[r2SCAN+rVV10 shifted to the HSE06 gap] Hg2TcBr8 (No. 12): index of refraction at 12° to the a-axis for a wavelength of 589 nm = 2.59, refractive index n at 12° from [010] (λ = 589 nm) = 2.63, principal refractive index at 589 nm (axis inclined 6° to c) = 2.73
[r2SCAN meta-GGA] Ni5GeB (P4/mmm): volume-normalized absorption cross section of a small nanosphere in water (400–700 nm) = 16 μm²/μm³, volume-normalized absorption cross section of a small nanosphere in water (700–1350 nm) = 3.8 μm²/μm³
[r2SCAN meta-GGA] Si(111)/ErSi interface: interface energy E_int = 0.93 J/m2
[PET-OMat-S (machine-learned potential)] In3PAsSb (No. 156): frequency of the lowest Γ-point optical mode (negative values denote imaginary frequencies) = 30.27 cm^-1
[r2SCAN + SOC] La5AgSe8 (No. 82): thermoelectric power of the undoped crystal at 900 K with density-of-states scattering = -723 μV K⁻¹
[r2SCAN meta-GGA] MnCuZn4 (No. 123): unscreened Drude plasma energy = 7.45 eV, smallest eigenvalue of the unscreened plasma frequency tensor = 7.19 eV, lowest plasmon energy ħω_pl = 13.50 eV, localised surface plasmon Q factor (−ε_1/ε_2) for 633 nm light = 0.42, percentage of solar radiation absorbed by an opaque slab = 30 %, daylight transmission at 10 nm thickness = 24 %
[DD-RSH-CAM] Ba4Zr3O10 (No. 139), Zr_Ba, Wyckoff position 4e at (0, 0, 0.3) (remark: further charges may be stable): E(+2/+1) - E_VBM = 5.19 eV, E_CBM - E(+2/+1) = 0.72 eV, E(+1/0) - E_VBM = 5.28 eV, E_CBM - E(+1/0) = 0.62 eV
[r2SCAN meta-GGA] LaIrAs (No. 109): cell volume per atom = 22 Å³/atom
[HSE06 + SOC] Sn3TeSeS (No. 11), electrons: highest power factor normalised by the relaxation time at 300 K with a Seebeck coefficient of magnitude no less than 100 microvolts per K = 3.4 ×10¹⁰ W/(m K² s), highest power factor normalised by the relaxation time at 600 K with a Seebeck coefficient of magnitude no less than 100 microvolts per K = 9.3 ×10¹⁰ W/(m K² s), highest power factor normalised by the relaxation time at 900 K with a Seebeck coefficient of magnitude no less than 100 microvolts per K = 24 ×10¹⁰ W/(m K² s)
[r2SCAN+U] CuMg15Ni16O32 (No. 139) (remark: the magnetic order is undecided): magnetization M = 0.0 μB/atom
[r2SCAN meta-GGA] Ca4YMg5 (No. 123): intraband plasma frequency = 4.42 eV, r.m.s. Fermi speed = 5.53 ×10⁵ m/s, ρ·λ = 14.8 ×10⁻¹⁶ Ω m², smallest intraband plasma frequency = 4.16 eV, maximum plasma frequency = 4.55 eV, product of bulk resistivity and mean free path (ρ_0λ) along the optimal axis = 14.4 ×10⁻¹⁶ Ω m²
[r2SCAN + SOC] LaCo2Zn (No. 51): Zn orbital magnetic moment (spin quantization axis along a) = -0.002 Bohr magnetons, Zn orbital moment for magnetization along the b axis = -0.001 Bohr magnetons
[r2SCAN+rVV10] non-crystalline Al2O3–MgO (53.8 mol% Al2O3, 46.2 mol% MgO) (remark: a learned potential made the glass; this method failed its lab check; its conductivities tend to be low): κ at 300 K in the Allen-Feldman model = 1.52 W/m·K, thermal diffusivity at 300 K = 0.610 mm²/s
[r2SCAN meta-GGA] GdPd2Si (Pnma), (100) surface, ending in Gd over Si: outward shift δz of outer Gd atoms with respect to mid-slab = -0.22 Å
[r2SCAN+rVV10] Na2TlBr5 (No. 63): cell volume per atom = 33 Å³/atom
[r2SCAN meta-GGA] KGaCr2O8 (11-2) (No. 12), O-terminated, with O and 2 O beneath, from the bulk band edges: valence band maximum below the vacuum level = 8.2 eV
[r2SCAN meta-GGA] PtAuTe3 (P21/m), Pt 4f core level, reference: platinum, in space group 225: Fermi-referenced E_B = 72.42 eV, core-level binding energy shift = 1.35 eV, initial-state contribution to the binding energy shift = 0.57 eV, relaxation contribution to the binding energy shift = 0.78 eV
[r2SCAN meta-GGA] MoN2 (No. 194), 300 K: heat-carrier mean free path (median) = 210 nm, median v_g (heat carriers) = 5.3 km s⁻¹, median lifetime of the phonons responsible for heat conduction = 40 ps
[r2SCAN meta-GGA] La5RuS4 (No. 87): cell volume per atom = 26 Å³/atom
[r2SCAN meta-GGA] Ni8Pt (No. 139): real part of the dielectric function at 633 nm = -16, imaginary relative permittivity (2nk) at 633 nm = 24
[r2SCAN meta-GGA] Ca3GaGe2 (Pnma): resistivity–mean free path product along the worst axis = 123 ×10⁻¹⁶ Ω m²
[r2SCAN meta-GGA] Cu4AgAu (No. 216): number of electrons in occupied 3d states per Cu atom = 9.8, occupied Cu 3d band centre relative to E_F = -2.81 eV, number of electrons in occupied 4d states per Ag atom = 9.9, occupied Ag 4d band centre relative to E_F = -4.79 eV, number of electrons in occupied 5d states per Au atom = 9.8, occupied Au 5d band centre relative to E_F = -4.57 eV
[r2SCAN meta-GGA] Mg5Ni4Cu (No. 123): Ni-3d N(E_F) per eV per Ni atom = 0.40, Cu-3d N(E_F) per eV per Cu atom = 0.064
[r2SCAN meta-GGA] Ti2Rh5Ir (No. 55): d_NN(Rh–Ir) = 2.70 Å, closest Rh–Rh contact distance = 2.70 Å, d_NN(Ti–Rh) = 2.70 Å